Calculated properties

According to isotropic Eliashberg theory in PBEsol, tetragonal Rh$_2$SrAs$_2$ (space group I4/mmm) has a superconducting T$_c$ within the isotropic approximation to Eliashberg theory of 2.0 K. According to isotropic Eliashberg theory in PBEsol, rhombohedral Ti$_2$H$_5$ (space group R-3m) has a superconducting T$_c$ within the isotropic approximation to Eliashberg theory of 0.4 K. At the isotropic Eliashberg theory in r2SCAN level, orthorhombic Bi$_4$Ti$_3$Ca (space group Fmmm) shows a superconducting T$_c$ within the isotropic approximation to Eliashberg theory of 0.0 K. At the isotropic Eliashberg theory in PBEsol level, rhombohedral ThLa$_4$ (space group R-3m) shows a superconducting T$_c$ within the isotropic approximation to Eliashberg theory of 6.6 K. At the isotropic Eliashberg theory in PBEsol level, cubic AlCoSi (space group F-43m) shows a superconducting T$_c$ within the isotropic approximation to Eliashberg theory of 3.7 K. According to isotropic Eliashberg theory in PBEsol, BaAlSn (space group P-6m2) has a superconducting T$_c$ within the isotropic approximation to Eliashberg theory of 3.8 K. At the isotropic Eliashberg theory in PBEsol level, hexagonal Pt$_2$ThLaSi$_2$ (space group P-6m2) shows a superconducting T$_c$ within the isotropic approximation to Eliashberg theory of 5.6 K. According to isotropic Eliashberg theory in r2SCAN, cubic CuPdLiGe (space group F-43m) has a superconducting T$_c$ within the isotropic approximation to Eliashberg theory of 3.0 K. At the isotropic Eliashberg theory in PBEsol level, cubic Tc$_4$ZrHf (space group F-43m) shows a superconducting T$_c$ within the isotropic approximation to Eliashberg theory of 16.8 K. At the isotropic Eliashberg theory in r2SCAN level, half-Heusler MgAuSn (space group F-43m) shows a superconducting T$_c$ within the isotropic approximation to Eliashberg theory of 0.0 K. At the isotropic Eliashberg theory in PBEsol level, tetragonal Al$_2$ZrSi (space group I4/mmm) shows a superconducting T$_c$ within the isotropic approximation to Eliashberg theory of 2.6 K. According to isotropic Eliashberg theory in PBEsol, cubic AlIr$_2$Mg (space group Fm-3m) has a superconducting T$_c$ within the isotropic approximation to Eliashberg theory of 0.0 K.